First-principles data

Compound, Space group, Method, Mean Bader charge (La) [e], Mean Bader charge (Pt) [e], Mean Bader charge (Zn) [e]
tetragonal La2PtZn7, "P-4m2, No. 115", r²SCAN, 1.54, -1.23, -0.26